First-principles data

Within r2SCAN, MnNi₂ in Cmmm, #65 is found to have a B0 of 176 GPa.

Within HSE06, CuCd₂GaTeS₃ in Cm, #8 is found to have a heat of formation of -0.62 eV/atom.